At the r2SCAN+rVV10 with HSE06 band edges level, a Te vacancy in monoclinic InGa$_2$Te$_3$ (C2/m) (Wyck. 4i, x/a = 0.47, y/b = 0, z/c = 0.68) shows a no-phonon line energy for hole trapping by the defect in charge state -1 of 1.06 eV, a relaxation energy E$_{rel}$ (hole capture, initial charge -1) of 0.36 eV, a ⟨ħω⟩ (h⁺ capture, initial q = -1) of 12 meV, a S (Huang–Rhys, lower bound) for h⁺ capture at q = -1 of 30.0, a classical NMP hole-capture barrier (initial charge state -1) of 0.34 eV and a peak emission energy E$_{em}$ for hole capture at charge -1 (if radiative) of 0.70 eV. According to DFT-r2SCAN, tetragonal NbVCu$_2$Ge$_4$ (P4mm) has a largest local spin moment inside an integration sphere of 0.25 Bohr magnetons. According to DFT-r2SCAN, tetragonal BaIn$_8$ (I4/mmm) has a C$_{11}$ of 58.5 GPa, a C$_{12}$ of 18.4 GPa, a C$_{13}$ of 28.2 GPa, a C$_{33}$ of 44.3 GPa and a C$_{44}$ of 12.3 GPa. At the r2SCAN + SOC level, rhombohedral SrGa$_2$Sb$_2$O$_7$ (R32) shows a spin-splitting energy ΔE (VB) of 0.00 meV and a conduction-band spin splitting Δ$_c$ of 5 meV. According to MACE-MPA-0 (machine-learned potential), Sb substituting for Si (site 5 of 5) in CaSi2O5 (P-1) (1 in 8) has a ΔE$_{sub}$ of 6.34 eV. At the HSE06 with spin-orbit coupling level, anosovite-type Ta$_3$N$_5$ (at the r2SCAN geometry) shows a calculated bandgap energy of 2.28 eV. At the r2SCAN+rVV10 level, monoclinic C$_8$H$_{10}$N$_4$O$_2$ (P2$_1$/c) shows a mean net atomic charge of C from Bader analysis of 0.29 e, a mean net atomic charge of H from Bader analysis of 0.34 e, a mean net atomic charge of O from Bader analysis of -0.82 e and a mean net atomic charge of N from Bader analysis of -1.00 e. At the r2SCAN+rVV10 with HSE06 band edges level, a silica(100) (P4$_1$2$_1$2)/InGaAs$_2$(100) (P$\bar{4}$m2) [zincblende (110)] stack shows a valence-band offset (SiO$_2$ minus InGaAs$_2$) of -3.52 eV and a conduction-band offset (SiO$_2$ minus InGaAs$_2$) of 3.48 eV.